VTi2Na3Te6 in No. 12 by r2SCAN+rVV10 => NN Ti–Te separation 2.76 Å, NN V–Te separation 2.82 Å, NN Na–Te separation 3.11 Å
La2Tc2Br in P63/mmc by r2SCAN+rVV10 => Tc–Tc nearest-neighbor distance 2.47 Å, NN La–Tc separation 2.97 Å, NN La–Br separation 3.35 Å
K2CaCu6O2(AsO4)4 in C2 by r2SCAN+U => NN As–O separation 1.67 Å, NN Cu–O separation 1.91 Å, NN Ca–O separation 2.29 Å, NN K–O separation 2.64 Å
PtBiSe in No. 198 by r²SCAN => NN Pt–Se separation 2.65 Å, NN Bi–Pt separation 2.75 Å
Cs2US2Cl4 in C2/m by r2SCAN+rVV10 => NN U–S separation 2.35 Å, NN U–Cl separation 2.60 Å, NN Cs–Cl separation 3.63 Å
Ba8RhAg2Au in P2/m by r²SCAN => NN Ba–Rh separation 3.06 Å, NN Ba–Au separation 3.27 Å, NN Ba–Ag separation 3.34 Å
C9H10BrNO4S in No. 2 by r2SCAN+rVV10 => NN H–N separation 1.02 Å, NN C–H separation 1.08 Å, NN C–O separation 1.21 Å, C–C nearest-neighbor distance 1.39 Å, NN O–S separation 1.44 Å, NN C–Br separation 1.90 Å
Li2Cs2GeS4 in No. 2 by r2SCAN+rVV10 => NN Ge–S separation 2.17 Å, NN Li–S separation 2.38 Å, NN Cs–S separation 3.41 Å
C8H12Cu2O8P2 in P21/c by r2SCAN+rVV10 => NN H–O separation 0.99 Å, NN H–C separation 1.08 Å, C–C nearest-neighbor distance 1.39 Å, NN P–O separation 1.54 Å, NN Cu–O separation 1.92 Å
WFeRhIr in I-4m2 by r²SCAN => NN Fe–Rh separation 2.68 Å, NN W–Ir separation 2.68 Å, NN W–Rh separation 2.68 Å
Ti3Mn5Ca3Sr5O24 in No. 1 by r2SCAN+U => NN Mn–O separation 1.87 Å, NN Ti–O separation 1.91 Å, NN Ca–O separation 2.41 Å, NN Sr–O separation 2.48 Å
Au4CuPd4 in No. 139 by r²SCAN => Au–Au nearest-neighbor distance 2.78 Å, NN Cu–Au separation 2.79 Å, Pd–Pd nearest-neighbor distance 2.81 Å